tetragonal ErCr4Al8 in #139
functional: DFT (PBEsol)
unit cell volume: 394.2 Å³
number of atoms in the cell: 26

rhombohedral BaSrNH in #160
functional: DFT (r2SCAN)
volume of the unit cell (hexagonal axes): 261.8 Å³
number of atoms in the cell: 12

Cs3RbK2As2 in P3m1
functional: DFT (r2SCAN)
unit-cell volume (8 atoms): 348.9 Å³

cubic PdSbF6 in #225
functional: PET-MAD-S 1.6 (machine-learned potential)
unit cell volume (Z = 4): 597.9 Å³